[r2SCAN] Cu₃PSe₂S₂ (space group Pmn2₁, no. 31): volume of the conventional unit cell = 299.2 Å³, number of formula units Z = 2, volume per atom = 18.70 Å³
[r²SCAN+D3(BJ)] Pt₄TaS₇Se₃ (space group P3m1, no. 156): volume of the conventional unit cell = 296.6 Å³, number of formula units Z = 1, volume per atom = 19.78 Å³